Computed values

Formula  Space group  Method  Result
Sc4Pd2Pt  R-3m  DFT-r2SCAN  average partial charge on scandium by Bader partitioning 1.55 e; average partial charge on palladium by Bader partitioning -2.09 e; average partial charge on platinum by Bader partitioning -2.04 e
KCaInSe3  Cmcm, #63  r2SCAN+rVV10  average partial charge on potassium by Bader partitioning 0.83 e; average partial charge on calcium by Bader partitioning 1.50 e; average partial charge on indium by Bader partitioning 1.01 e; average partial charge on selenium by Bader partitioning -1.11 e
C11H12Cl2N2OS2  P-1  r2SCAN+rVV10  average partial charge on carbon by Bader partitioning 0.19 e; average partial charge on hydrogen by Bader partitioning 0.08 e; average partial charge on oxygen by Bader partitioning -1.22 e; average partial charge on nitrogen by Bader partitioning -0.86 e; average partial charge on sulfur by Bader partitioning 0.18 e; average partial charge on chlorine by Bader partitioning -0.23 e
K2SiCl6  Fm-3m  r2SCAN+rVV10  average partial charge on potassium by Bader partitioning 0.88 e; average partial charge on silicon by Bader partitioning 2.88 e; average partial charge on chlorine by Bader partitioning -0.77 e
La6Ir3Sb  P21/m, #11  DFT-r2SCAN  average partial charge on lanthanum by Bader partitioning 1.31 e; average partial charge on iridium by Bader partitioning -2.05 e; average partial charge on antimony by Bader partitioning -1.68 e
Se2Cl2  P21/c  r2SCAN+rVV10  average partial charge on selenium by Bader partitioning 0.36 e; average partial charge on chlorine by Bader partitioning -0.36 e
AgIn6Sn2  C2/m, #12  DFT-r2SCAN  average partial charge on silver by Bader partitioning -0.42 e; average partial charge on indium by Bader partitioning 0.13 e; average partial charge on tin by Bader partitioning -0.18 e
TiNb6Rh2  C2/m, #12  DFT-r2SCAN  average partial charge on titanium by Bader partitioning 1.24 e; average partial charge on niobium by Bader partitioning 0.30 e; average partial charge on rhodium by Bader partitioning -1.53 e
Ca2Ni4GaAs3  P-4m2, #115  DFT-r2SCAN  average partial charge on calcium by Bader partitioning 1.40 e; average partial charge on nickel by Bader partitioning -0.22 e; average partial charge on gallium by Bader partitioning 0.17 e; average partial charge on arsenic by Bader partitioning -0.70 e
KLa2RuO6  P21/c, #14  DFT-r2SCAN  average partial charge on potassium by Bader partitioning 0.81 e; average partial charge on lanthanum by Bader partitioning 2.16 e; average partial charge on ruthenium by Bader partitioning 2.12 e; average partial charge on oxygen by Bader partitioning -1.21 e
KCu2VS4  Ama2, #40  DFT-r2SCAN  average partial charge on potassium by Bader partitioning 0.87 e; average partial charge on copper by Bader partitioning 0.52 e; average partial charge on vanadium by Bader partitioning 1.52 e; average partial charge on sulfur by Bader partitioning -0.86 e
V2S9  C2/c, #15  r2SCAN+rVV10  average partial charge on vanadium by Bader partitioning 1.49 e; average partial charge on sulfur by Bader partitioning -0.33 e
Cr2MoSiO6  P1, #1  r2SCAN+U  average partial charge on chromium by Bader partitioning 1.67 e; average partial charge on molybdenum by Bader partitioning 1.92 e; average partial charge on silicon by Bader partitioning 3.31 e; average partial charge on oxygen by Bader partitioning -1.43 e
Ca3WO5Cl2  Pnma, #62  DFT-r2SCAN  average partial charge on calcium by Bader partitioning 1.62 e; average partial charge on tungsten by Bader partitioning 3.04 e; average partial charge on oxygen by Bader partitioning -1.25 e; average partial charge on chlorine by Bader partitioning -0.83 e
Mg5Ag4Bi  P4/mmm, #123  DFT-r2SCAN  average partial charge on magnesium by Bader partitioning 1.53 e; average partial charge on silver by Bader partitioning -1.65 e; average partial charge on bismuth by Bader partitioning -1.05 e
Sr4P  Pm-3m  r2SCAN+rVV10  average partial charge on strontium by Bader partitioning 0.55 e; average partial charge on phosphorus by Bader partitioning -2.20 e
C15H10F2O  P-1, #2  r2SCAN+rVV10  average partial charge on carbon by Bader partitioning 0.12 e; average partial charge on hydrogen by Bader partitioning 0.08 e; average partial charge on oxygen by Bader partitioning -1.19 e; average partial charge on fluorine by Bader partitioning -0.70 e
CsAuI2Cl  I4/mmm, #139  r2SCAN+rVV10  average partial charge on cesium by Bader partitioning 0.85 e; average partial charge on gold by Bader partitioning 0.24 e; average partial charge on iodine by Bader partitioning -0.27 e; average partial charge on chlorine by Bader partitioning -0.55 e
C12H17ClO3  P-1, #2  r2SCAN+rVV10  average partial charge on carbon by Bader partitioning 0.22 e; average partial charge on hydrogen by Bader partitioning 0.08 e; average partial charge on oxygen by Bader partitioning -1.20 e; average partial charge on chlorine by Bader partitioning -0.33 e
Co2As2O5  P-1  r2SCAN+U  average partial charge on cobalt by Bader partitioning 1.41 e; average partial charge on arsenic by Bader partitioning 1.78 e; average partial charge on oxygen by Bader partitioning -1.27 e
BaNi2Ge2  Cmcm, #63  DFT-r2SCAN  average partial charge on barium by Bader partitioning 1.29 e; average partial charge on nickel by Bader partitioning -0.30 e; average partial charge on germanium by Bader partitioning -0.35 e
ordered Hf0.5Zr0.5Al3  I4mm, #107  DFT-r2SCAN  average partial charge on hafnium by Bader partitioning 0.71 e; average partial charge on zirconium by Bader partitioning 0.82 e; average partial charge on aluminum by Bader partitioning -0.26 e
TaNiSe2  P21/c, #14  r2SCAN+rVV10  average partial charge on nickel by Bader partitioning -0.04 e; average partial charge on tantalum by Bader partitioning 1.43 e; average partial charge on selenium by Bader partitioning -0.70 e
β-MgSO4  -  DFT-r2SCAN  average partial charge on magnesium by Bader partitioning 1.79 e; average partial charge on sulfur by Bader partitioning 4.13 e; average partial charge on oxygen by Bader partitioning -1.48 e
C20H18N4O12S2  P-1, #2  r2SCAN+rVV10  average partial charge on carbon by Bader partitioning 0.41 e; average partial charge on hydrogen by Bader partitioning 0.34 e; average partial charge on oxygen by Bader partitioning -1.32 e; average partial charge on nitrogen by Bader partitioning -1.33 e; average partial charge on sulfur by Bader partitioning 3.39 e
PbCeCuSe4  P21/m, #11  DFT-r2SCAN  average partial charge on lead by Bader partitioning 1.05 e; average partial charge on cerium by Bader partitioning 1.82 e; average partial charge on copper by Bader partitioning 0.38 e; average partial charge on selenium by Bader partitioning -0.81 e
C4H5AgN2  P21/c, #14  r2SCAN+rVV10  average partial charge on silver by Bader partitioning 0.51 e; average partial charge on carbon by Bader partitioning 0.45 e; average partial charge on nitrogen by Bader partitioning -1.29 e; average partial charge on hydrogen by Bader partitioning 0.06 e
CdSn2F6·6H2O  P-1, #2  r2SCAN+rVV10  average partial charge on cadmium by Bader partitioning 1.42 e; average partial charge on tin by Bader partitioning 1.57 e; average partial charge on oxygen by Bader partitioning -1.26 e; average partial charge on hydrogen by Bader partitioning 0.65 e; average partial charge on fluorine by Bader partitioning -0.79 e
La2AuZn3Al4  P-4m2  DFT-r2SCAN  average partial charge on lanthanum by Bader partitioning 1.45 e; average partial charge on gold by Bader partitioning -2.21 e; average partial charge on zinc by Bader partitioning -1.30 e; average partial charge on aluminum by Bader partitioning 0.80 e
Fr2NpO2Br4  P21/c, #14  r2SCAN+U  average partial charge on francium by Bader partitioning 0.89 e; average partial charge on neptunium by Bader partitioning 2.62 e; average partial charge on oxygen by Bader partitioning -0.89 e; average partial charge on bromine by Bader partitioning -0.65 e
AgH3F6  P-1, #2  r2SCAN+rVV10  average partial charge on silver by Bader partitioning 1.60 e; average partial charge on hydrogen by Bader partitioning 0.76 e; average partial charge on fluorine by Bader partitioning -0.65 e
TlScSe4  P4/nbm, #125  r2SCAN+rVV10  average partial charge on thallium by Bader partitioning 0.59 e; average partial charge on scandium by Bader partitioning 1.76 e; average partial charge on selenium by Bader partitioning -0.59 e